First-principles data

crystal, space group, theory, remark, result
K2BaSiTe4, I-42m, r²SCAN+rVV10, -, magnetic moment 0.00 μB per formula unit
cubic perovskite SrCrO3, Pm-3m, DFT-r2SCAN, -, total spin moment per formula unit 0.00 μB
GdYAg2O4, P-3m1, DFT-r2SCAN, -, magnetic moment 0.00 μB/formula unit
TiZn2, Fd-3m, DFT-r2SCAN, -, magnetic moment per formula unit 1.34 μB
Pr2O2S, P-3m1, HISS, other calculations of this phase find no net moment, total spin moment 4.0 μB/formula unit
BaZnO2 (barium zinc oxide), Pnma, DFT-r2SCAN, -, net magnetic moment 0.00 μB/formula unit
Mn3Fe3Ga2, P-6m2, DFT-r2SCAN, -, total spin moment 18.49 μB per formula unit
RuAsSe, P21, r²SCAN+rVV10, -, total spin moment 0.00 μB/formula unit